Computed values

NaLa2FeO6 (space group #148) | HSE06 (remark: other calculations of this phase find no net moment) | magnetic moment per formula unit 3.0 μB
Cu2NiF6 (space group #136) | r2SCAN | total spin moment 0.00 μB/formula unit
VNiBi (space group #194) | HSE06 (remark: not the ground state) | total magnetic moment 2.98 μB per formula unit
Nb3NiO8 (space group #8) | OFR2 (remark: another spin order may be lower) | net magnetic moment 1.97 μB/formula unit